Simulation summary

- (10-11) BaPb3-type yttrium trialuminide surface, YAl-terminated, with Y beneath: DFT-r2SCAN E_vac − EF 3.24 eV
- tin sesquioxide (space group C2/m), biaxial ε∥ = +1%, (001) plane: rVV10 (remark: without LO-TO splitting) highest phonon wavenumber at q = 0 (without LO–TO splitting) 609 cm^-1